Calculated properties

* Fe2SiO4 (ferrous orthosilicate) (#62), 600 K: r²SCAN+U median mean free path of heat carriers 6.0 nm, median group velocity vg of the heat carriers 3.3 km/s, median lifetime of heat-carrying phonons 1.8 ps